According to r²SCAN, HfTaW3Zr in R3m has a net magnetic moment of 0.00 μB per formula unit.
According to MVS, Mn6FeInO2 in Fm-3m (remark: another spin order may be lower) has a total magnetic moment of 25.99 μB per formula unit.
According to r²SCAN+rVV10, AcCu2Si2 in I4/mmm has a magnetic moment of 0.00 μB per formula unit.
At the r²SCAN+rVV10 level, zinc iodate (Zn(IO3)2) in P2_1 shows a total magnetization of 0.00 μB per formula unit.
At the r²SCAN level, NbPt14V in P4/mmm shows a M_tot per f.u. of 0.00 μ_B.
According to HISS, CsYMnBr6 in P312 has a magnetic moment per formula unit of 5.00 μB.
According to LDA (VWN), Re2V in Fd-3m has a magnetic moment of 0.29 μB per formula unit.
At the r²SCAN+U level, Ba15GdLiNi15O32 in P1 shows a magnetic moment of 0.00 μB per formula unit.
According to r²SCAN+U, B4CoF3KO6 in P2_1/c has a total magnetic moment of 3.0 μB/formula unit.
According to r²SCAN, AuInPd14 in Amm2 has a magnetic moment per formula unit of 3.55 μB.
At the r²SCAN level, V2Te3 in R-3 (remark: not the ground state) shows a total magnetic moment of 4.08 μB per formula unit.
According to HSE, BeO3Zn2 in Cmc2_1 has a total magnetic moment of 0.00 μB/formula unit.
At the HSE06+D3 level, AgAsS2 in Pnma shows a net magnetic moment of 0.00 μB per formula unit.
According to r²SCAN, HfN5Zr4 in R-3m has a total magnetic moment per formula unit of 0.00 μB.
At the r²SCAN level, MoNb8Ti2 in C2/m shows a total spin moment per formula unit of 0.00 μB.
According to r²SCAN, Ti2O2(SO4)(OH)2·2H2O in C2/c has a net moment of 0.00 μB/formula unit.